Compound  Symmetry  Theory  Remark  Total spin moment per formula unit [μB]
AlFeCu$_2$Te$_4$  P-4m2  r²SCAN+rVV10  -  0.00
TiMnSm$_2$O$_6$  P2$_1$/c  r2SCAN  4f moments left out  0.00
MnCsP  P4/nmm  r²SCAN+rVV10  -  0.00
Ni$_2$Nb$_3$TaC  Fd-3m  PBE  -  0.00
W$_3$TiP$_4$  Pm  PBEsol  -  0.00
Ir$_7$MgSr$_{24}$O$_{48}$  P-1  HSE06  the magnetic order is undecided  7.00
CuNi4S8  F-43m  r2SCAN  -  0.57
In$_3$La$_2$N$_5$  Pmn2$_1$  r2SCAN  -  0.00
Ti$_3$Sr$_3$O$_8$  P4/mmm  r2SCAN  the magnetic order is undecided  0.00
Ba$_4$GeO$_3$  P2$_1$/m  r2SCAN  -  0.00
Hf2GeH  I4/mcm  r2SCAN  -  0.00
K7CuF9  C2/m  r2SCAN  -  0.00
Mo$_4$TaTiSc$_4$C$_{10}$  P2/m  r2SCAN  -  0.00
VTa$_4$C$_5$  C2/m  r²SCAN+rVV10  -  0.00
C10H14FeN4O12  P-1  HSE06  another spin order may be lower  4.00
RhGaCoO$_4$  P4$_1$22  r²SCAN+U  -  0.00